## Ag2RhGa (P4/mmm)
r²SCAN results
plasma energy ħω_p: 4.58 eV
Fermi velocity vF (rms): 7.77 ×10⁵ m/s
resistivity–mean free path product (ρλ): 19.3 ×10⁻¹⁶ Ω m²
minimum plasma frequency: 3.08 eV
ħω_p (max): 5.17 eV
resistivity–mean free path product along the best axis: 15.9 ×10⁻¹⁶ Ω m²